{"compound": "Ge0.9Hf0.1O1.22N0.52 deposited on 4H-SiC", "method": "dielectric-dependent PBE0", "remark": "a learned potential made the glass", "computed Eg,ins [eV]": 4.644}
{"compound": "Ga0.7Nb0.3O1.8 deposited on single-layer MoS2", "method": "dielectric-dependent PBE0", "remark": "a learned potential made the glass; this method failed its lab check", "computed Eg,ins [eV]": 5.902}
{"compound": "BeO deposited on 4H-SiC", "method": "dielectric-dependent PBE0", "remark": "a learned potential made the glass", "computed Eg,ins [eV]": 8.33}
{"compound": "TaO1.82N0.45 deposited on Si", "method": "dielectric-dependent PBE0", "remark": "a learned potential made the glass; this method failed its lab check", "computed Eg,ins [eV]": 4.175}
{"compound": "TbYO3 deposited on GaN", "method": "dielectric-dependent PBE0", "remark": "a learned potential made the glass; 4f levels left out", "computed Eg,ins [eV]": 5.627}
{"compound": "Si0.7Mg0.3O1.7 deposited on single-layer MoS2", "method": "dielectric-dependent PBE0", "remark": "a learned potential made the glass; this method failed its lab check", "computed Eg,ins [eV]": 8.444}
{"compound": "Hf0.9Si0.1O1.45N0.36 deposited on 4H-SiC", "method": "dielectric-dependent PBE0", "remark": "a learned potential made the glass", "computed Eg,ins [eV]": 4.941}